Cu2PO4 in P-1 by DFT (r2SCAN) -> vibrational entropy (50 K) 15.4 J/(mol K), vibrational entropy (100 K) 44.8 J/(mol K), vibrational entropy (200 K) 99.4 J/(mol K), vibrational entropy (298 K) 144.2 J/(mol K), vibrational entropy (600 K) 242.2 J/(mol K), vibrational entropy (1000 K) 324.1 J/(mol K)